CaY₂Mg₂ (space group Cmcm) | r2SCAN | yttrium 4d occupation number per atom: 2.4 | band center ε_4d − EF of occupied Y states: -0.93 eV
YScH₂Br₄ (space group P6̄m2) | r2SCAN+rVV10 | yttrium 4d occupation number per atom: 1.9 | scandium 3d occupation number per atom: 1.7 | hydrogen 1s occupation number per atom: 1.2 | normalized first moment of the occupied H 1s projected density of states about the VBM: -2.81 eV | bromine 4p occupation number per atom: 5.3 | normalized first moment of the occupied Br 4p projected density of states about the VBM: -2.44 eV
Rb₃Y₃HfSe₈ (space group R3̄m) | r2SCAN+rVV10 | rubidium 4p occupation number per atom: 6.0 | normalized first moment of the occupied Rb 4p projected density of states about the VBM: -10.60 eV | yttrium 4d occupation number per atom: 1.8 | hafnium 5d occupation number per atom: 2.5 | selenium 4p occupation number per atom: 4.8 | normalized first moment of the occupied Se 4p projected density of states about the VBM: -1.74 eV
Y₁₁Co₄In₉ (space group Cmmm) | r2SCAN | indium 5p occupation number per atom: 2.3 | band center ε_5p − EF of occupied In states: -2.21 eV
GaPOSe₃ (space group P1) | r2SCAN | gallium 4s occupation number per atom: 0.9 | normalized first moment of the occupied Ga 4s projected density of states about the VBM: -7.19 eV | gallium 4p occupation number per atom: 1.2 | normalized first moment of the occupied Ga 4p projected density of states about the VBM: -3.66 eV | phosphorus 3p occupation number per atom: 1.8 | normalized first moment of the occupied P 3p projected density of states about the VBM: -5.25 eV
Ba₂TcO₄ (space group I4/mmm) | r2SCAN | barium 5p occupation number per atom: 5.9 | normalized first moment of the occupied Ba 5p projected density of states about the VBM: -11.99 eV | technetium 4d occupation number per atom: 4.8 | normalized first moment of the occupied Tc 4d projected density of states about the VBM: -3.42 eV | oxygen 2p occupation number per atom: 5.1 | normalized first moment of the occupied O 2p projected density of states about the VBM: -3.30 eV
Cs₄KMn₃Br₁₂ (space group Im3̄m) | r2SCAN+U+rVV10 | bromine 4p occupation number per atom: 5.6 | band center ε_4p − EF of occupied Br states: -1.89 eV
TaAlGe (space group F222) | r2SCAN | germanium 4p occupation number per atom: 2.7 | band center ε_4p − EF of occupied Ge states: -3.54 eV
Ti₆Fe₅Ge (space group Immm) | r2SCAN | germanium 4p occupation number per atom: 3.4 | band center ε_4p − EF of occupied Ge states: -3.50 eV
CsCoAmSe₃ (space group Cmcm) | r2SCAN+rVV10 | cesium 5p occupation number per atom: 6.0 | band center ε_5p − EF of occupied Cs states: -8.58 eV | cobalt 3d occupation number per atom: 7.5 | band center ε_3d − EF of occupied Co states: -2.72 eV | americium 6d occupation number per atom: 2.1 | americium 5f occupation number per atom: 6.4
CuInHfSe2S (space group Cmcm) | r2SCAN | selenium 4p occupation number per atom: 4.6 | normalized first moment of the occupied Se 4p projected density of states about the VBM: -3.21 eV | sulfur 3p occupation number per atom: 4.7 | normalized first moment of the occupied S 3p projected density of states about the VBM: -4.14 eV
Zr₂Fe₃Si₄ (space group Cmce) | r2SCAN | zirconium 4d occupation number per atom: 3.3 | band center ε_4d − EF of occupied Zr states: -2.73 eV | iron 3d occupation number per atom: 6.9 | band center ε_3d − EF of occupied Fe states: -2.35 eV | silicon 3p occupation number per atom: 2.9 | band center ε_3p − EF of occupied Si states: -4.05 eV
Ba₅PbP₂ (space group I4/mcm) | r2SCAN+rVV10 | phosphorus 3p occupation number per atom: 4.9 | normalized first moment of the occupied P 3p projected density of states about the VBM: -1.84 eV
ScAu₃Al (space group C2/m) | r2SCAN | scandium 3d occupation number per atom: 2.0 | band center ε_3d − EF of occupied Sc states: -2.84 eV | gold 5d occupation number per atom: 9.6 | band center ε_5d − EF of occupied Au states: -5.32 eV | aluminum 3p occupation number per atom: 2.6 | band center ε_3p − EF of occupied Al states: -3.98 eV
LaAgAu₄Ga₂ (space group R3̄m) | r2SCAN | lanthanum 5d occupation number per atom: 2.0 | band center ε_5d − EF of occupied La states: -2.65 eV | lanthanum 4f occupation number per atom: 0.2 | band center ε_4f − EF of occupied La states: -2.13 eV | silver 4d occupation number per atom: 9.8 | band center ε_4d − EF of occupied Ag states: -4.70 eV
Ce₂U₃O₁₀ (space group P1̄) | r2SCAN+U | cerium 5d occupation number per atom: 1.3 | band center ε_5d − EF of occupied Ce states: -4.94 eV | cerium 4f occupation number per atom: 1.0 | band center ε_4f − EF of occupied Ce states: -1.49 eV | uranium 6d occupation number per atom: 1.4 | band center ε_6d − EF of occupied U states: -5.29 eV